r2SCAN run on tetragonal SrRuZnP (space group No. 129) finished: plasma frequency = 4.25 eV, rms Fermi velocity = 5.60 ×10⁵ m/s, resistivity times mean free path = 17.4 ×10⁻¹⁶ Ω m², lowest plasma frequency = 1.53 eV, highest plasma frequency = 5.10 eV, resistivity times mean free path along best axis = 12.3 ×10⁻¹⁶ Ω m²